Formula	Symmetry	Case	Theory	Result
WYN3(100)	P21/m, monoclinic	outermost layer N, subsurface Y, from the bulk band edges	r2SCAN meta-GGA	surface electron affinity χ 3.35 eV
Ni3Si4	C2/m, monoclinic	-	r2SCAN meta-GGA	elastic constant C44 98.5 GPa; elastic constant C55 89.8 GPa; elastic constant C66 56.8 GPa; elastic constant C15 -20.4 GPa; elastic constant C25 -8.5 GPa; elastic constant C35 -26.7 GPa